| formula | symmetry | method | result |
|---|---|---|---|
| tetragonal Bi15Po2O16Cl15 | P4mm | r2SCAN+D3 | exfoliation energy 26.6 meV/Å² |
| monoclinic CuNiFeTe3 | P21/m | r2SCAN+rVV10 | exfoliation energy 24.1 meV/Å²; exfoliation energy 80 meV/atom; layer states at Fermi level 0.44 per eV per atom; layer work function 4.81 eV; layer thickness between outermost nuclei 3.81 Å |
| Ce2SiBr2 | R-3m | r2SCAN+rVV10 | exfoliation energy 12.2 meV/Å²; exfoliation energy 40 meV/atom; layer ionisation energy 4.52 eV; layer electron affinity 4.37 eV |